{"formula": "Cs2InBiI6", "sg": "R3, rhombohedral", "xc": "HSE", "volume of the conventional unit cell (hexagonal axes, Z = 3) [Å³]": 1507, "volume per atom [Å³]": 50.22}
{"formula": "SrCaZr2O6", "sg": "P4/mmm, tetragonal", "xc": "GGA-PBE", "volume of the conventional unit cell (10 atoms) [Å³]": 143.6}
{"formula": "Ti3W2Al", "sg": "P4/mmm, tetragonal", "xc": "GGA-PBEsol", "volume of the conventional unit cell [Å³]": 94.26, "number of atoms in the cell": 6}
{"formula": "NaYSSe", "sg": "R3m, rhombohedral", "xc": "r²SCAN", "conventional cell volume (hexagonal axes, Z = 3) [Å³]": 289.1, "volume per atom [Å³]": 24.09}
{"formula": "RbReN2F2", "sg": "C2/c, monoclinic", "xc": "GGA-PBEsol", "conventional cell volume [Å³]": 403.9, "number of atoms in the cell": 24, "volume per atom [Å³]": 16.83}
{"formula": "ScMgPt2Al", "sg": "I-4m2", "xc": "HSE", "cell volume V (10 atoms) [Å³]": 178.5}
{"formula": "SrRuTeO6", "sg": "P312, trigonal", "xc": "N12", "cell volume V [Å³]": 126.1, "number of formula units Z": 1}
{"formula": "MgCd3TeS3", "sg": "Cm, monoclinic", "xc": "r²SCAN", "cell volume V [Å³]": 430.7, "number of formula units Z": 2, "volume per atom [Å³]": 26.92}